In4Al3As2Bi5 (space group R3m, rhombohedral); HSE06; cell volume (hexagonal axes, 42 atoms) 1373 Å³; volume per atom 32.70 Å³